K by measurement -> Sommerfeld coefficient 2.066 mJ/(mol K²)
Ti0.1Nb0.9 (normal state) by measurement -> Sommerfeld coefficient 10.33 mJ/(mol K²)
Mn (α) by measurement -> Sommerfeld coefficient 12.7 mJ/(mol K²)
Ga (low-temperature linear term, rough value) by measurement -> Sommerfeld coefficient 0.628 mJ/(mol K²)
YbCu2Si2 (I4/mmm, ThCr2Si2 type, heavy fermion state, low temperature) by measurement -> Sommerfeld coefficient 150 mJ/(mol K²)
Ru by measurement -> Sommerfeld coefficient 2.97 mJ/(mol K²)
TiNi2Al (Fm-3m, Heusler) by measurement -> Sommerfeld coefficient 13.368 mJ/(mol K²)
PbMo6S8 (powder, ball-milled non-superconducting powder) by measurement -> Sommerfeld coefficient 20 mJ/(mol K²)
CeMgZn2 (polycrystal, antiferromagnetic Kondo-lattice compound, fit includes magnon T^3 term) by measurement -> Sommerfeld coefficient 18 mJ/(mol K²)
U by measurement -> Sommerfeld coefficient 11 mJ/(mol K²)
Nb3Al (Pm-3n, A15, unirradiated, derived from upper critical field slope) by measurement -> Sommerfeld coefficient 30 mJ/(mol K²)